Task: estimate the r2SCAN result for MgNiSn$_{2}$ [No. 65].
Answer: energy above the convex hull 87 meV per atom, crystal binding energy relative to isolated atoms 3.34 eV per atom, N(E$_{F}$) 0.32 per eV per atom, unenhanced Sommerfeld coefficient γ 3.00 mJ/(mol K²), ρ 6.29 g/cm3 and ΔE$_{f}$ with SOC -0.118 eV per atom

Q: What does r2SCAN give for KRh$_{2}$In$_{9}$ [No. 191]?
A: The energy above the convex hull is 0.0 meV per atom, the crystal binding energy relative to isolated atoms is 3.15 eV per atom, the N(E$_{F}$) is 0.17 per eV per atom, the unenhanced Sommerfeld coefficient γ is 4.7 mJ/(mol K²) and the ρ is 7.20 g/cm3.

Task: estimate the r2SCAN result for SrNbF$_{7}$ [No. 11].
Answer: vibrational contribution to the entropy at 50 K 20.7 J/(mol K), vibrational contribution to the entropy at 100 K 66.6 J/(mol K), vibrational contribution to the entropy at 200 K 152.1 J/(mol K), vibrational contribution to the entropy at 298 K 220.5 J/(mol K), vibrational contribution to the entropy at 600 K 360.9 J/(mol K) and vibrational contribution to the entropy at 1000 K 471.6 J/(mol K)

Task: estimate the PBEsol+DMFT result for Ti$_{4}$Ta$_{3}$CrN$_{6}$ [No. 12].
Answer: Sommerfeld parameter γ 26.89 mJ/(mol K²)